| formula | space group | method | result |
|---|---|---|---|
| Sc2HoTl3Se6 | #12 | r2SCAN+rVV10 shifted to the HSE06 gap | long-wavelength index of refraction 2.87; electronic part of the relative permittivity (ε_el) 8.24; refractive index n (λ = 589 nm) 3.24; zero-frequency electronic birefringence Δn(0) 0.140; refractive-index anisotropy at 589 nm 0.238; energy at which direct absorption first reaches 1 per micrometre 2.34 eV |
| Ca3Al3NbSi2O14 | P321 | r2SCAN shifted to the HSE06 gap | long-wavelength index of refraction 1.76; electronic part of the relative permittivity (ε_el) 3.09; refractive index n (λ = 589 nm) 1.78; zero-frequency electronic birefringence Δn(0) 0.032; refractive-index anisotropy at 589 nm 0.036; Abbe number (ν_d) 47 |
| K3S3O11H | #14 | r2SCAN shifted to the HSE06 gap | long-wavelength index of refraction 1.53; electronic part of the relative permittivity (ε_el) 2.35; refractive index n (λ = 589 nm) 1.54; zero-frequency electronic birefringence Δn(0) 0.015; refractive-index anisotropy at 589 nm 0.016; Abbe number (ν_d) 83 |
| CoNiGeO4 | #74 | r2SCAN+U shifted to the HSE06 gap | long-wavelength index of refraction 2.00; electronic part of the relative permittivity (ε_el) 4.01; refractive index n (λ = 589 nm) 2.05; zero-frequency electronic birefringence Δn(0) 0.011; refractive-index anisotropy at 589 nm 0.013; Abbe number (ν_d) 29 |
| AcLaNa2S4 | #10 | r2SCAN+rVV10 shifted to the HSE06 gap | long-wavelength index of refraction 2.20; electronic part of the relative permittivity (ε_el) 4.82; refractive index n (λ = 589 nm) 2.30; zero-frequency electronic birefringence Δn(0) 0.109; refractive-index anisotropy at 589 nm 0.127; Abbe number (ν_d) 15 |
| C12H12Cl3FN4O3S | #1 | r2SCAN+rVV10 shifted to the HSE06 gap | long-wavelength index of refraction 1.75; electronic part of the relative permittivity (ε_el) 3.05; refractive index n (λ = 589 nm) 1.79; zero-frequency electronic birefringence Δn(0) 0.217; refractive-index anisotropy at 589 nm 0.247; Abbe number (ν_d) 23 |
| ordered TlI0.6Br0.4 | #12 | r2SCAN shifted to the HSE06 gap + spin-orbit coupling | long-wavelength index of refraction 2.41; electronic part of the relative permittivity (ε_el) 5.79; refractive index n (λ = 589 nm) 2.68; zero-frequency electronic birefringence Δn(0) 0.022; refractive-index anisotropy at 589 nm 0.032; energy at which direct absorption first reaches 1 per micrometre 2.35 eV |
| lithium digermanate | #37 | r2SCAN shifted to the HSE06 gap | long-wavelength index of refraction 1.63; electronic part of the relative permittivity (ε_el) 2.66; refractive index n (λ = 589 nm) 1.65; zero-frequency electronic birefringence Δn(0) 0.008; refractive-index anisotropy at 589 nm 0.009; Abbe number (ν_d) 50 |